tetragonal La$_2$Pt$_3$Pb$_2$Bi$_2$ (P$\bar{4}$m2, No. 115) | r²SCAN+rVV10 | cell volume (Z = 2): 481.7 Å³
orthorhombic K$_5$(CN$_2$)$_2$(NH$_2$) (Pccn, No. 56) | r²SCAN+rVV10 | cell volume: 910.0 Å³ | number of formula units Z: 4
tetragonal SrRu$_2$SiP (I4mm, No. 107) | revTPSS | cell volume: 175.0 Å³ | number of atoms in the cell: 10 | volume per atom: 17.50 Å³
rhombohedral CoRuO$_3$ (R3c, No. 161) | PBE (remark: not the ground state) | cell volume (hexagonal axes, Z = 6): 307.5 Å³ | volume per atom: 10.25 Å³
triclinic Ir$_8$As$_8$Te$_3$Se$_5$ (P1, No. 1) | r²SCAN+rVV10 | cell volume (24 atoms): 442.8 Å³
rhombohedral Na$_2$TaNbO$_6$ (R3, No. 146) | LDA | cell volume (hexagonal axes): 345.6 Å³ | number of atoms in the cell: 30
tetragonal CuAuGa$_2$S$_4$ (I$\bar{4}$, No. 82) | r2SCAN | cell volume (Z = 2): 317.3 Å³
Ba4As2HBr (R-3m) | r2SCAN | cell volume (hexagonal axes): 852.4 Å³ | number of formula units Z: 3
L12 YPt3 (Pm-3m) | revPBE | cell volume (Z = 1): 71.16 Å³
tetragonal InGa$_2$B$_2$As$_5$ (I$\bar{4}$m2, No. 119) | PET-MAD-S 1.6 (machine-learned potential) | cell volume: 395.3 Å³ | number of formula units Z: 2
tetragonal MnFeCu$_2$Te$_4$ (P$\bar{4}$2m, No. 111) | r2SCAN (remark: not the ground state; doubtful) | cell volume (8 atoms): 202.0 Å³
HfTi2MoN4 (P4/mmm) | PBEsol | cell volume (8 atoms): 80.52 Å³ | volume per atom: 10.07 Å³
monoclinic K$_2$Mn$_3$F$_{12}$ (C2/m, No. 12) | r²SCAN+U | cell volume (Z = 2): 571.9 Å³
tetragonal SrCrN$_2$ (I$\bar{4}$2d, No. 122) | r2SCAN | cell volume: 228.5 Å³ | number of atoms in the cell: 16
monoclinic cadmium monosulfide (Cm, No. 8) | PBEsol | cell volume (16 atoms): 396.9 Å³
trigonal Ge$_4$PbC$_3$ (P3m1, No. 156) | PET-OMAD-S (machine-learned potential) | cell volume: 129.0 Å³ | number of atoms in the cell: 8 | volume per atom: 16.12 Å³